First-principles data

Y4PdTe2Se (space group P2/m)
functional: r2SCAN+rVV10
unscreened plasma energy of free electrons: 2.71 eV
least unscreened plasma energy over polarisations: 2.29 eV
lowest plasmon: 14.94 eV
sunlight absorbed by an opaque piece: 58 %
daylight through a 10 nm film: 58 %
width of hyperbolic range: 0.00 eV

Au3Ag3Cu2 (space group Immm)
functional: r²SCAN
absorption of a small sphere in water (400 to 700 nm): 34 μm²/μm³
absorption of a small sphere in water (700 to 1350 nm): 0.91 μm²/μm³

Hf4Ni3Ir (space group Pmm2)
functional: r²SCAN
states at the Fermi level: 0.62 per eV per atom

copper germanium sulfide (010) on top of indium antimonide (110)
functional: r2SCAN+rVV10
work of separation: 0.54 J/m²
shortest distance across: 2.51 Å
interface dipole: 0.67 eV

EuH2F4 (space group Fddd)
functional: r²SCAN
net moment: 1.00 μB per atom

AuTlCl4 (space group C2/c)
functional: r2SCAN+rVV10 shifted to the HSE06 gap
refractive index at long wavelengths: 2.13
electronic permittivity: 4.55
refractive index at 589 nm: 2.27
birefringence at long wavelengths: 0.175
birefringence at 589 nm: 0.224
onset of direct absorption at 1 per μm: 2.55 eV

Na4(SeO4)2·3H2O (space group Fdd2)
functional: r2SCAN shifted to the HSE06 gap
refractive index at long wavelengths: 1.56
electronic permittivity: 2.44
refractive index at 589 nm: 1.58
birefringence at long wavelengths: 0.011
birefringence at 589 nm: 0.012
Abbe number: 59

PtZnY2O6 (space group P21/c)
functional: HSE06
calculated band gap: 3.53 eV

Cu2Te2Se5 (space group C2/m)
functional: r2SCAN+rVV10
permittivity at 633 nm (ε1): 3.6
permittivity at 633 nm (ε2): 25

Rb2LiScH6 (space group Fm-3m)
functional: MACE-MPA-0 (machine-learned potential)
lowest optical phonon at the zone centre (negative if imaginary): 91.19 cm⁻¹

MnW2Ti (space group P4/nmm)
functional: r²SCAN
calculated band gap: 0.00 eV

P-3m1 PtS2(0001) on P63mc CdS(10-10)
functional: r2SCAN+rVV10 with HSE06 band edges
valence offset (film less substrate): 0.52 eV
conduction offset (film less substrate): -0.47 eV

InAgCuY (space group F-43m), (100) surface, outermost layer a half-occupied layer of CuAg, subsurface YIn
functional: r²SCAN
tensile surface stress averaged over directions: 0.8 N/m

VLuSe2 (space group R-3m)
functional: r²SCAN
density: 7.82 g/cm³
energy above competing phases: 248 meV/atom
cohesive energy: 4.84 eV/atom
states at Fermi level: 0.64 per eV per atom

La2NCl3 (space group Ibam), electrons
functional: HSE06 with spin–orbit coupling
Seebeck coefficient at 900 K (doping 1e+18 per cm³): -709 μV/K
Seebeck coefficient at 900 K (doping 1e+19 per cm³): -511 μV/K
Seebeck coefficient at 900 K (doping 1e+20 per cm³): -315 μV/K
Seebeck coefficient at 900 K (doping 1e+21 per cm³): -134 μV/K

PbAs2Te4 (space group R-3m)
functional: rVV10
elastic constant C33: 50.65 GPa
elastic constant C44: 34.62 GPa
Poisson's ratio (Hill average): 0.245